Calculated properties

compound, space group, method, remark, result
w-BN, P63mc, HSEsol, -, magnetic moment 0.00 μB per formula unit
tetragonal CuNiCo, P4mm, HISS, another spin order may be lower, magnetic moment per formula unit 2.68 μB
orthorhombic Mn2La3N5, Immm, GGA-PBEsol, not the ground state, net moment per formula unit 3.87 μB
tetragonal Ag3GeS4, I-42m, r²SCAN, -, net magnetic moment 0.00 μB/formula unit
monoclinic GaCuOS, P21/c, r2SCAN+rVV10, -, magnetic moment 0.00 μB/formula unit
tetragonal TiLu4N5, I4/m, r²SCAN, -, total spin moment 0.00 μB/formula unit
monoclinic lead metavanadate (PbV2O6), C2/m, r²SCAN, -, net moment 0.00 μB/formula unit
tetragonal Cu6Eu2Si5, I4/mmm, PBE+U, -, net magnetic moment 0.00 μB/formula unit